Calculated properties

formula; space group; functional; result
rhombohedral SrAg2Au; R3m, no. 160; r2SCAN; density of states at the Fermi level with spin-orbit coupling 0.32 per eV per atom
Mg5Ag6Sn; Cmmm; r2SCAN; density of states at the Fermi level with spin-orbit coupling 0.22 per eV per atom
hexagonal La6GaSn2; P-62m, no. 189; r2SCAN; density of states at the Fermi level with spin-orbit coupling 0.70 per eV per atom
Fe2TaTe3; P21/m; r2SCAN+rVV10; density of states at the Fermi level with spin-orbit coupling 0.21 per eV per atom
cubic Ta3Cu3N; Fd-3m, no. 227; r2SCAN; "density of states at the Fermi level with spin-orbit coupling 0.53 per eV per atom; cohesive energy with SOC 5.99 eV atom⁻¹"
rhombohedral Sc2AsTe; R-3m, no. 166; r2SCAN; density of states at the Fermi level with spin-orbit coupling 0.47 per eV per atom
tetragonal ordered YTa0.5Nb0.5Si; P-4m2, no. 115; r2SCAN; "density of states at the Fermi level with spin-orbit coupling 0.33 per eV per atom; cohesive energy with SOC 5.92 eV atom⁻¹"
monoclinic La6Ge3I5; C2/m, no. 12; r2SCAN+rVV10; density of states at the Fermi level with spin-orbit coupling 0.23 per eV per atom
orthorhombic Li3InSb2; Ibam, no. 72; r2SCAN; density of states at the Fermi level with spin-orbit coupling 0.04 per eV per atom
orthorhombic PdPtCu4; Cmcm, no. 63; r2SCAN; density of states at the Fermi level with spin-orbit coupling 0.33 per eV per atom
rhombohedral CoPt3Sb8; R-3, no. 148; r2SCAN; density of states at the Fermi level with spin-orbit coupling 0.33 per eV per atom
monoclinic Cu2Au4Zn5; P2/m, no. 10; r2SCAN; density of states at the Fermi level with spin-orbit coupling 0.27 per eV per atom
Sc6SbAs2Te3; C2/m; r2SCAN; density of states at the Fermi level with spin-orbit coupling 0.41 per eV per atom
trigonal Ni2PtAl3; P-3m1, no. 164; r2SCAN; "density of states at the Fermi level with spin-orbit coupling 0.38 per eV per atom; cohesive energy with SOC 4.95 eV atom⁻¹"
hexagonal ScCuSn; P-62m, no. 189; r2SCAN; density of states at the Fermi level with spin-orbit coupling 0.18 per eV per atom
Pd14SbAs; Amm2; r2SCAN; density of states at the Fermi level with spin-orbit coupling 0.82 per eV per atom
HfZn2; P63/mmc; r2SCAN; "density of states at the Fermi level with spin-orbit coupling 0.22 per eV per atom; cohesive energy with SOC 3.27 eV atom⁻¹"
tetragonal BaRu2Sb2; I4/mmm, no. 139; r2SCAN+rVV10; density of states at the Fermi level with spin-orbit coupling 0.33 per eV per atom
rhombohedral Ba3Te2; R-3m, no. 166; r2SCAN+rVV10; density of states at the Fermi level with spin-orbit coupling 0.34 per eV per atom
orthorhombic WPd3; Pmmn, no. 59; r2SCAN; density of states at the Fermi level with spin-orbit coupling 0.64 per eV per atom
orthorhombic Sc3IrZn2; Cmmm, no. 65; r2SCAN; "density of states at the Fermi level with spin-orbit coupling 0.60 per eV per atom; cohesive energy with SOC 4.22 eV atom⁻¹"
rhombohedral Ni3RhPt3; R-3, no. 148; r2SCAN; "density of states at the Fermi level with spin-orbit coupling 1.01 per eV per atom; cohesive energy with SOC 4.97 eV atom⁻¹"
orthorhombic Cu2Cr3HfS8; Pmna, no. 53; r2SCAN; "density of states at the Fermi level with spin-orbit coupling 0.32 per eV per atom; cohesive energy with SOC 4.48 eV atom⁻¹"
Pd2PtAl; I4/mcm; r2SCAN; density of states at the Fermi level with spin-orbit coupling 0.57 per eV per atom